Calculated properties

With r²SCAN+rVV10, we obtain for K2CuTaS4 [Fddd] a compression modulus of 25 GPa.
Calculations on mobile electrons in B3 beryllium selenide with r²SCAN + SOC yield a Seebeck coefficient at 900 K and a carrier concentration of 1e+18 cm⁻³ of -612 μV K⁻¹, a Seebeck coefficient at 900 K and a carrier concentration of 1e+19 cm⁻³ of -415 μV K⁻¹, a Seebeck coefficient at 900 K and a carrier concentration of 1e+20 cm⁻³ of -224 μV K⁻¹ and a Seebeck coefficient at 900 K and a carrier concentration of 1e+21 cm⁻³ of -77 μV K⁻¹.
Calculations on MgTl2SiSe4 [I-42m] with DFT-r2SCAN yield a formation enthalpy of -0.79 eV/atom.
With DFT-r2SCAN, we obtain for Sc3IrZn8 [R3m] a D(EF) of 0.36 per eV per atom.
With PET-OMat-S (machine-learned potential), we obtain for Al5N2As3 [I-4m2] an average volume per atom of 17.2 Å³/atom.
Calculations on BaBi2Nb2O9 [I4/mmm] with HSEsol yield a calculated band-gap energy of 2.86 eV. In the lab, BaBi2Nb2O9 (I4/mmm) shows a band gap of 3.3 eV (tetragonal).
With SevenNet-0 (machine-learned potential), we obtain for Hf3Zr5In2Bi2 [Imm2] an average volume per atom of 23.1 Å³/atom.
With r²SCAN + SOC, we obtain for C12H19NO6 [P21] a valence-band spin splitting of 0.00 meV and a CB spin splitting of 0.00 meV.
Calculations on GdY2N3 [P-3m1] with DFT-r2SCAN yield a formation enthalpy of -1.90 eV/atom.
With DFT-r2SCAN, we obtain for Eu2H3I [P-3m1] a spin splitting between the valence band edges of 2.07 eV and an absolute difference between majority- and minority-spin CBM energies of 0.60 eV.
With DFT-r2SCAN, we obtain for BaMg3Rh2 [Cmcm] a ρ × λ (worst axis) of 38.3 ×10⁻¹⁶ Ω m².
Calculations on C7H3Cl2N [C2/m] with r²SCAN+rVV10 yield an average Bader volume of C of 9.9 Å^3, an average Bader volume of H of 6.1 Å^3, an average Bader volume of N of 22.7 Å^3 and an average Bader volume of Cl of 28.3 Å^3.